DFT results

Within DFT-r2SCAN, VFeCoIr (Pmmm, #47) is found to have a shear modulus of 110 GPa, a tensile modulus of 279 GPa, a Poisson coefficient of 0.27, a density ρ of 11.9 g/cm³, a B of 206 GPa and an elastic anisotropy index Aᵁ of 1.2.
Within r2SCAN+U+rVV10, TiVI6 (P-31m) is found to have an electric field gradient Vzz at Ti of -1.26 ×10²¹ V/m², a Ti quadrupolar asymmetry parameter ηQ of 0.00, a size of the Ti NMR quadrupolar coupling CQ of 7.50 MHz, a Ti NQR frequency ν_NQR (highest line) of 1.61 MHz, an electric field gradient Vzz at V of 0.48 ×10²¹ V/m² and a V quadrupolar asymmetry parameter ηQ of 0.00.
Within r2SCAN+rVV10 with HSE06 band edges, S vacancy in BaTeS3 (Pnma) (site 8d at 0.12 0.51 0.84, in the growth that favours it most) (remark: further charges may be stable) is found to have an energy of defect formation with the Fermi level at the gap centre of 0.74 eV.
Within TASK, a neutral cadmium monovacancy (next to 2 Se and 2 Te) in Mg2Cd2SeTe3 (Pmm2, #25) (32-atom cell) is found to have a total spin moment ms of the cell of 0.008 μ_B and a maximum site-projected spin moment of 0.000 μ_B.